DFT results

PBEsol+DMFT predicts that ScTiFe2Re2 in Imm2 has an electronic heat capacity coefficient γ of 40.296 mJ/(mol K²).
PBEsol+DMFT predicts that Ca$_4$Hf$_3$RuO$_{12}$ (calcium hafnium ruthenium oxide) in P4/mmm has an electronic heat capacity coefficient γ of 35.98 mJ/(mol K²).
PBEsol+DMFT gives Rh$_4$LiGaGe$_2$ (rhodium lithium gallium germanide) in P4/mmm an electronic heat capacity coefficient γ of 7.936 mJ/(mol K²).
PBEsol+DMFT predicts that V$_3$As$_2$ (vanadium arsenide) in P4/m (-4.5% isotropic strain within the (110) plane) has an electronic heat capacity coefficient γ of 19.320 mJ/(mol K²).